DFT results

## cubic perovskite SnCsBr$_3$
r2SCAN+rVV10 results
share of Sn s in the valence edge: 39 %

## B1 ZnO
HSE06@PBE results
calculated band gap: 2.72 eV
experiment: ZnO (hexagonal): band gap 3.2 eV (300 K, direct)